CuH (P63mc), -1.2% biaxial strain in the (0001) plane
functional: TPSS
CBM effective mass: 0.47 m₀

Ta2NbOs2 (I4/mmm, no. 139), (105)-oriented surface
functional: r2SCAN
surface energy: 2.34 J m-2

AuIn5Te8 (C2, no. 5)
functional: r2SCAN+rVV10
electron DOS effective mass: 0.13 m₀
300 K effective density of conduction-band states NC: 1.2e+18 cm⁻³
energy of the next conduction band above the lowest one: 0.53 eV
effective mass of holes: 0.48 m₀
valence-band density-of-states effective mass: 0.71 m₀
effective density of states in the valence band at 300 K: 1.5e+19 cm⁻³

monoclinic NbSb2 (001)/monoclinic CuAl (11-2) interface
functional: r2SCAN+rVV10
interface separation energy: 2.60 J m-2
d_min (film–substrate): 2.55 angstrom
work function of NbSb2 minus that of CuAl: -0.62 eV

MgMn5FeO12 (P1, no. 1)
functional: r2SCAN+U+rVV10
CBM effective mass: 1.70 m₀

V4CrRu3 (P4/mmm, no. 123), at the lattice parameters of V4CrFe3
functional: PBEsol
theoretical bandgap energy: 0.00 eV

Sc5Mg2NiPd2 (P4/mbm, no. 127)
functional: r2SCAN
EFG tensor eigenvalue Vzz for Mg: -0.41 ×10²¹ V/m²
Mg quadrupolar asymmetry parameter ηQ: 0.06
unsigned quadrupole coupling constant (QCC) of Mg: 1.98 MHz
highest pure quadrupole resonance frequency of magnesium: 0.593 MHz
EFG tensor eigenvalue Vzz for Pd: 6.58 ×10²¹ V/m²
Pd quadrupolar asymmetry parameter ηQ: 0.90

trifluorosulfonium tetrafluoroborate (P31, no. 144), (10-11)-oriented surface
functional: r2SCAN+rVV10
remark: perhaps lowered by a distortion
surface energy: 0.34 J m-2